Simulation summary

Cmcm NiB(010)/Amm2 BaTiO3(100) was studied in r2SCAN+rVV10, where its minimum interfacial distance equals 1.94 Å and its interfacial dipole energy equals 0.79 eV.
Within r2SCAN+rVV10, Pnma IrGe(011) on Pbcn Rh2O3(010) is found to have a minimum interfacial distance of 2.01 Å and an interfacial dipole energy of -1.14 eV.